Simulation summary

| Compound | Space group | Case | Theory | Remark | Result |
|---|---|---|---|---|---|
| thiospinel ZnCo2S4 | - | - | DFT (r2SCAN) | - | electron–LO-phonon coupling constant αe 0.103; binding energy of the electron polaron 2.6 meV; electron polaron mass 0.71 m₀; Fröhlich electron-phonon coupling parameter for holes 0.214; polaron binding energy Ep (holes) 5.5 meV; polaron effective mass mp* (holes) 2.6 m₀ |
| YMoB4 | P6/mmm | - | DFT (r2SCAN) | - | c-axis resistivity–mean free path product 14.79 10⁻¹⁶ Ω m² |
| KGd2AgS4 | Cmcm | - | DFT (r2SCAN) | - | nearest-neighbour Ag–S distance 2.50 Å; nearest-neighbour Gd–S distance 2.77 Å; nearest-neighbour K–S distance 3.10 Å |
| Mo3RuCN | Imm2 | - | DFT (PBEsol) | - | volume 11.8 Å³/atom |
| Mn2FeZnN | P4/mmm | (100) facet | DFT (r2SCAN) | on the MnZn side of (100), next to Mn | r²SCAN barrier height Eb for dissociative chemisorption of gaseous H2 0.13 eV; energy of the H2 dissociation transition state with the r2SCAN functional 0.13 eV |
| MnFe4 | I4/m | - | DFT (r2SCAN) | - | fractional change in magnetic moment per fractional change in volume 0.50; bulk modulus B 149 GPa |
| C16H14Br2N2 | P2_1/c | - | hybrid DFT (HSE06) | - | computed band gap 4.05 eV |
| Y4SiSe3 | Pm-3m | - | DFT (r2SCAN) | - | ρ 5.33 g/cm³; formation energy ΔEcp relative to the most competing phases 19 meV/atom; atomization energy per atom 5.41 eV/atom; density of states at the Fermi level 0.32 per eV per atom |
| Zr2N2Se | P6_3/mmc | Se self-interstitial, in the growth that favours it most | r2SCAN with HSE06 band edges | further charges may be stable | defect formation energy of the +2 charge state for EF at the valence band edge 5.07 eV; defect formation energy of the +1 charge state for EF at the valence band edge 5.64 eV; defect formation energy of the 0 charge state for EF at the valence band edge 6.12 eV |
| V4Cr2Al3C3 | C2/c | - | DFT (r2SCAN) | - | C46 -1.1 GPa |
| HfTiCSb | P6_3mc | 121Sb Mössbauer resonance | DFT (r2SCAN) | - | δ(Sb) relative to InSb 0.22 mm/s; Sb quadrupole coupling constant 9.22 mm/s; electric field gradient Vzz at Sb -21.0 ×10²¹ V/m²; Sb-site field-gradient asymmetry parameter 0.00 |
| GeTa8TeO25 | I-4 | (120) facet | DFT (r2SCAN) | perhaps lowered by a distortion | surface energy γ 1.40 J m-2 |
| Li3Ho3ZrS8 | R-3m | - | DFT (r2SCAN) | - | electron effective mass m* 0.67 m₀ |
| TaGe2 | P6222 | at 600 K | DFT (r2SCAN) | metallic, and in good metals electrons carry most of the heat; by r2SCAN, their part is 17 W/(m K) at 300 K; the lattice part leaves out scattering by electrons, so may be too high | phononic part of the thermal conductivity for heat flow along the crystallographic a axis 3.8 W m-1 K-1; LTC along the b-axis 3.8 W m-1 K-1; lattice thermal conductivity κl in the c direction 5.3 W m-1 K-1 |
| HfZr2GeO8 | Cmmm | - | DFT (r2SCAN) | - | ΘD (elastic) 599.9 K |
| NdFe2Ge2 | I4/mmm | - | DFT (r2SCAN) | 4f levels left out | computed band gap 0.00 eV |
| HfMoZrCN2 | Cmcm | at 8 GPa | hybrid DFT (HSE06) | - | computed band gap 0.00 eV |
| Ca2Sb2O7 | Imma | N incorporated on the O sublattice, site 4e at 0 0.25 0.85 | r2SCAN with HSE06 band edges | - | transition level ε(+3/+2) measured down from the CBM 3.27 eV; transition level ε(0/−1) measured from the VBM 1.78 eV; transition level ε(0/−1) measured down from the CBM 2.00 eV |
| Mn2AuGa | P4/mmm | - | DFT (r2SCAN) | - | ρλ along the worst axis 20.4 ×10⁻¹⁶ Ω m² |
| interface of Al0.625Ga0.375As0.375P0.625 with GaAs on GaAs(001) | - | - | HSE06 + spin-orbit coupling | - | conduction band step from Al0.625Ga0.375As0.375P0.625 to GaAs -0.012 eV; valence band step from GaAs to Al0.625Ga0.375As0.375P0.625 -0.547 eV; computed bandgap of Al0.625Ga0.375As0.375P0.625 1.864 eV; computed bandgap of GaAs 1.304 eV |
| Y2Rh3Al9 | Cmcm | - | DFT (r2SCAN) | - | nearest-neighbour Rh–Al distance 2.54 Å; nearest-neighbour Y–Al distance 3.03 Å |
| NbCoCuIn | F-43m | (110) facet, 6.5 Å film | DFT (PBEsol) | - | computed band gap 0.00 eV |
| NaPdPS4 | I4/mcm | - | r2SCAN + spin-orbit coupling | The undoped crystal's own electrons and holes change the coefficient by 10 μV/K or more up to 10¹⁸ per cm³ at 900 K, and the second set's often at heavier doping and lower temperature too. Those values hang on the gap, and on giving electrons and holes the same relaxation time. r2SCAN usually makes a gap too narrow. HSE06 gives these bands a gap of 2.25 eV | intrinsic Seebeck coefficient at 900 K -457 μV/K |
| Ag6SeCl12 | R-3 | - | r2SCAN+rVV10 | - | D(EF) 0.38 per eV per atom |